| formula | symmetry | case | functional | remark | result |
|---|---|---|---|---|---|
| triclinic ordered TiGe$_{0.125}$Si$_{0.875}$ | P$\bar{1}$ | - | HSE06 | - | calculated energy band gap 0.00 eV |
| moganite (O$_2$Si) | - | C on the O site, 8f lattice site located at 0.21, 0.43, 0.69 | r2SCAN with HSE06 band edges | further charges may be stable | no-phonon line energy for hole trapping by the defect in charge state -1 5.03 eV; lattice reorganization energy λ (h⁺ capture, initial q = -1) 1.21 eV; average phonon energy for hole capture in charge state -1 87 meV; lower bound on the electron–phonon coupling strength (Huang–Rhys S) for hole capture at defect charge -1 13.9; classical barrier for nonradiative hole capture in charge state -1 3.04 eV; photoluminescence peak energy for radiative recombination of a valence-band hole with the defect in charge state -1 3.83 eV |
| CePtBr6 | C2/m | - | r2SCAN+rVV10 | - | ΔE$_f$ -1.14 eV atom⁻¹ |
| Bi3W2SbO12 | P1 | electrons | r2SCAN+SOC | - | 600 K Seebeck coefficient when doped to 1e+18 carriers per cubic centimeter -617 μV K⁻¹; 600 K Seebeck coefficient when doped to 1e+19 carriers per cubic centimeter -419 μV K⁻¹; 600 K Seebeck coefficient when doped to 1e+20 carriers per cubic centimeter -225 μV K⁻¹; 600 K Seebeck coefficient when doped to 1e+21 carriers per cubic centimeter -69 μV K⁻¹ |
| orthorhombic CuNaS$_3$Ti | Pnma | F on the S site, crystallographic site 4c, frac. coords. [0.09, 0.25, 0.57] | r2SCAN with HSE06 band edges | - | number of singly occupied orbitals in the +1 charge state 0.00; number of singly occupied orbitals in the 0 charge state 1 |
| trigonal AgAuCl$_6$ | P312 | P = 1.5 GPa | HSE06 | - | calculated energy band gap 1.09 eV |
| orthorhombic GaN$_4$TaZn$_2$ | Pmn2$_1$ | temp. 600 K | r²SCAN | - | lattice contribution to the thermal conductivity parallel to a 18 W/m-K; κ$_{lat}$ (b axis) 16 W/m-K; phonon thermal conductivity parallel to c 19 W/m-K |
| SnSe5 | C2/m | electrons | r2SCAN+SOC | The undoped crystal's own electrons and holes change the coefficient by 10 μV/K or more up to 10¹⁸ per cm³ at 600 K and up to 10¹⁹ at 900 K, and the second set's often at heavier doping and lower temperature too. Those values hang on the gap, and on giving electrons and holes the same relaxation time. r2SCAN usually makes a gap too narrow. HSE06 gives these bands a gap of 0.76 eV | maximum PF/τ at 300 K 8.2 ×10¹⁰ W/(m K² s); maximum PF/τ at 600 K 26 ×10¹⁰ W/(m K² s); maximum PF/τ at 900 K 48 ×10¹⁰ W/(m K² s) |